Simulation summary

| Crystal | Symmetry | Method | Wavelength (dip in reflectance) [nm] | Reflectance (dip in reflectance) [%] |
|---|---|---|---|---|
| Al4Zn9Ba | I4/mcm | r²SCAN | 570 | 69 |
| Sc4PtGa12 | Im-3m | r²SCAN | 460 | 54 |
| MnLuSi | Pnma | r²SCAN | 570 | 43 |
| Pt2Ca2As | Immm | r²SCAN | 450 | 36 |
| V2Ti | I4/mmm | r²SCAN | 430 | 47 |
| Pt3RuSc4 | I4/mmm | r²SCAN | 400 | 33 |
| GaCoSr2N | P4/mmm | r²SCAN | 610 | 35 |
| Ir4TiLa2Si3 | P-4m2 | r²SCAN | 650 | 43 |
| Y5RuZn4 | P4/mmm | r²SCAN | 420 | 44 |
| InNi2Ba | P63/mmc | r²SCAN | 650 | 47 |
| La3GeS2 | P-3m1 | r2SCAN+rVV10 | 430 | 25 |
| Al3PdBa | I4mm | r²SCAN | 400 | 46 |
| YCe2N3 | Immm | r²SCAN | 460 | 21 |
| PdCu5Zn6 | Cmmm | r²SCAN | 480 | 39 |
| Ga12BaGe4 | Im-3 | r²SCAN | 520 | 65 |
| AgMgCaGe2 | I-4m2 | r²SCAN | 400 | 39 |
| Zn11Ba3 | Immm | r²SCAN | 540 | 52 |
| Ni4Sb3As | P-6m2 | r²SCAN | 440 | 34 |
| Ir2TiMg | P4/mmm | r²SCAN | 400 | 48 |
| Ru2CaSiP | I4mm | r²SCAN | 410 | 33 |
| Cu3NiSr2Ge4 | P-4m2 | r²SCAN | 450 | 35 |
| La3Ge4 | Immm | r²SCAN | 580 | 40 |
| RhYBa2O6 | Fm-3m | r²SCAN | 520 | 8 |
| GaIn3Zn4Sr2 | P-4m2 | r²SCAN | 490 | 52 |